DFT results

As1 La1 S1 Sr1 in R3m, #160 by DFT (r2SCAN) (remark: signs depend on the cell's orientation) → second-harmonic coefficient (d22) 21.0 pm/V, second-harmonic coefficient (d33) 19.3 pm/V, second-harmonic coefficient (d31) -7.27 pm/V
Fe1 Ni9 Ti2 in P4/mmm, #123 by DFT (r2SCAN) → resistivity times mean free path along worst axis 38.5 ×10⁻¹⁶ Ω m², spin polarisation of current 1 %
Pt9InSn2 in P4/mmm by DFT (r2SCAN) → elastic constant (C11) 300 GPa, elastic constant (C12) 183 GPa, elastic constant (C13) 183 GPa, elastic constant (C33) 299 GPa, elastic constant (C44) 82.6 GPa, elastic constant (C66) 81.9 GPa
Mg2 Nb1 Ni3 Sb3 in Cc, #9 by DFT (r2SCAN) → field gradient Vzz (Nb) -1.56 ×10²¹ V/m², field gradient's asymmetry (Nb) 0.66, quadrupole coupling size (Nb) 12.0 MHz, highest NQR line (Nb) 1.94 MHz
K2CoSi4O10 in P-1 by r2SCAN+U → mean Bader basin volume (K) 20.2 Å³, mean Bader basin volume (Co) 11.4 Å³, mean Bader basin volume (Si) 2.8 Å³, mean Bader basin volume (O) 17.5 Å³
Co3 Nb1 Ru1 Ta1 in P2/m, #10, superlattice period 1 + 1 by PET-OMat-S (machine-learned potential) → volume 13.4 Å³/atom
calcite-type MnCO3 by r2SCAN+U shifted to the HSE06 gap → refractive index at long wavelengths 1.75, electronic permittivity 3.06, refractive index at 589 nm 1.77, birefringence at long wavelengths 0.201, birefringence at 589 nm 0.214, Abbe number 47; vs observed: refractive index 1.738 (calcite type, geometric mean of ordinary (twice) and extraordinary indices), size of the birefringence 0.22 (rhodochrosite, at 589 nm)
As4 B1 Ga2 In1 in R3m, #160, under biaxial strain of -0.8% in the (0001) plane by DFT (LDA) → density of states within about 0.2 eV of the Fermi level 0.035 states/eV per atom
Ga3 N3 O1 Zn1 in P1, #1, nitrogen antisite on the oxygen site (NO), position 1a, x/a = 0.16, y/b = 0.83, z/c = 0.45 by r2SCAN with HSE06 band edges (remark: further charges may be stable) → unpaired electrons (charge 0) 1, unpaired electrons (charge -1) 0.00
Cd1 Cl8 Sn1 Sr2 in P2/m, #10 by r2SCAN+rVV10 → mean electron effective mass 1.10 m_e
Pd8Al2Sb in C2/m by DFT (r2SCAN) → interband ε2 (3 eV) 9.4, interband ε2 (5 eV) 5.9
Hg1 Te3 Zn2 in Cc, #9, (010) face, HgZnTe<sub>2</sub> termination above Te, from the bulk band edges by r2SCAN+rVV10 → surface electron affinity 4.32 eV